Calculated properties

compound	symmetry	method	energy relative to the Immm structure [meV/atom]	hole mass (harmonic mean over directions) [m_e]
monoclinic RbAlS₂	C2/c, no. 15	LDA	-25.48	1.250